Calculated properties

Crystal	Space group	Functional	Result
Sr2IrCoSi2	P-4m2, #115	r2SCAN meta-GGA	unit-cell volume 144.2 Å³; number of formula units Z 1
Ca6MgCd3Ga2	I4mm, #107	SOGGA	unit-cell volume 623.6 Å³; number of formula units Z 2
Mg3ZnO4	P4/nmm, #129	HSE06 hybrid DFT	unit-cell volume 150.6 Å³; number of formula units Z 2
Cs2Mg2Zn6As3P3	C2, #5	DFT (PBEsol)	unit-cell volume 719.1 Å³; number of atoms in the cell 32; volume per atom 22.47 Å³
Aurivillius-phase SrBi2Ta2O9	Cmc21	r2SCAN meta-GGA	unit-cell volume 775.6 Å³; number of formula units Z 4
Pd(IO3)2	P-1, #2	r2SCAN meta-GGA	unit-cell volume 146.4 Å³; number of atoms in the cell 9; volume per atom 16.27 Å³
Al3In3N3P2As	P1	PET-OMat-S (machine-learned potential)	unit-cell volume 429.4 Å³; number of atoms in the cell 24
NaHg	Pmma, #51	DFT (PBEsol)	unit-cell volume 96.12 Å³; number of formula units Z 2
Ti4Cr2AlSn	Pmmm, #47	r2SCAN meta-GGA	unit-cell volume (8 atoms) 133.0 Å³; volume per atom 16.63 Å³
Al2Ge3O9	P2/m, #10	HSE06 hybrid DFT	unit-cell volume 532.6 Å³; number of formula units Z 4
Sc2Ga2Al3	C2/m	r2SCAN meta-GGA	unit-cell volume 249.3 Å³; number of atoms in the cell 14; volume per atom 17.81 Å³
MnCoNi	I4mm, #107	MACE-MPA-0 (machine-learned potential)	unit-cell volume (6 atoms) 67.34 Å³